Simulation summary

crystal & space group & system & theory & remark & electron effective mass m* [m0] & expt. \\
\hline
ordered Cu2Cd0.5Hg0.5I4 & Amm2, #38 & - & DFT (LDA) & - & 0.21 & - \\
PuNbO4 & C2/c, #15 & - & DFT-r2SCAN & - & 5.70 & - \\
K2NaI3 & Immm & - & r2SCAN+rVV10 & - & 0.33 & - \\
wurtzite GaP & P63mc, #186 & under 6 GPa & DFT-HSE06 & - & 0.30 & GaP (F-43m): electron mass 0.25 m_e (n-type, cyclotron mass, B along [100], pulsed-field cyclotron resonance) \\
C12H12Br2MnN4O2 & C2/c, #15 & - & r2SCAN+rVV10 & - & 15.00 & - \\
Na2ZnRhF7 & Imma, #74 & - & DFT-r2SCAN & - & 2.80 & - \\
ordered Mg0.2Cd0.8Se & R3m, #160 & - & AM05 & - & 0.09 & - \\
Ba2BiInTe5 & Cmc21, #36 & - & r2SCAN+rVV10 & - & 0.22 & - \\
chalcopyrite AgInS2 & I-42d, #122 & -1.5% axial strain in the [110] direction & DFT-HSE06 & - & 0.16 & - \\
BaAl2Ti2O8 & P-3, #147 & - & DFT-HSE06 & doubtful & 4.10 & - \\
C2H4O2 & Pna21, #33 & - & rVV10 & - & 6.81 & - \\
CaCd2Cl6 & R3 & - & r2SCAN+rVV10 & - & 0.48 & - \\
ZnB3O4(OH)3 & P21/c, #14 & - & DFT-r2SCAN & - & 0.58 & - \\
KYZnBr6 & P-31c & - & r2SCAN+rVV10 & - & 1.30 & - \\
ScInMo2O8 & P-3m1 & - & r2SCAN+U & - & 1.50 & - \\
ZnBr2 & I-42d, #122 & - & GAM & - & 0.37 & - \\
CaMg2S3 & P-3m1, #164 & - & DFT (LDA) & - & 0.46 & - \\
K2SnSeTe & P21/m, #11 & - & rev-vdW-DF2 & - & 0.34 & - \\
Ti4Rh4Bi3As & P-43m, #215 & - & DFT-r2SCAN & - & 0.84 & - \\
MgGeF6 & Fm-3m, #225 & - & DFT (LDA) & - & 0.58 & - \\
Li6Hf2O7 & C2/c, #15 & - & DFT-r2SCAN & - & 0.93 & - \\
V2O5 & P21/c, #14 & - & r2SCAN+D3(BJ) & - & 0.95 & - \\
ScAsSe2S & Pnma & - & HSE06 with spin-orbit coupling where it matters, over all directions & - & 0.43 & - \\
AgAlF5 & Immm & - & DFT-r2SCAN & - & 8.10 & - \\
MgBeSn2As4 & I-4, #82 & - & HSE06 with spin-orbit coupling where it matters, over all directions & - & 0.19 & - \\
ScPuBr4 & P-1, #2 & - & r2SCAN+rVV10 & - & 1.40 & - \\
C3I3N3 & R-3c, #167 & under 3 GPa & DFT (LDA) & - & 0.65 & - \\
LiLuNiSn & F-43m, #216 & - & DFT-r2SCAN & - & 0.64 & - \\
KMgAlCl6 & P-31c, #163 & - & r2SCAN+rVV10 & - & 0.55 & - \\
Cd2GeO4 & I-42d, #122 & - & DFT-PBEsol & - & 0.22 & Cd2GeO4 (amorphous): electron mass 0.33 m_e \\
BSe2 & P21/c, #14 & - & r2SCAN+rVV10 & - & 2.30 & - \\
LiCa2AgCl6 & R3, #146 & - & r2SCAN+D4 & - & 0.52 & - \\